| compound | symmetry | method | r²SCAN spin-splitting energy ΔE at the VBM [meV] | coefficient of the k-linear term in the valence-band-edge spin splitting calculated with r2SCAN [eV Å] | Rashba contribution to the spin texture at the valence band edge (r2SCAN) [%] | r²SCAN spin-splitting energy ΔE at the CBM [meV] | r²SCAN linear spin-splitting constant α_CBM [eV Å] |
|---|---|---|---|---|---|---|---|
| K3In2AlTe6 | I4/mcm, tetragonal | r²SCAN with spin-orbit coupling | 0.000 | 0.00 | 0.00 | 0.000 | 0.00 |
| TlLuTe2 | R-3m, rhombohedral | r²SCAN with spin-orbit coupling | 0.000 | 0.00 | 0.00 | 0.000 | 0.00 |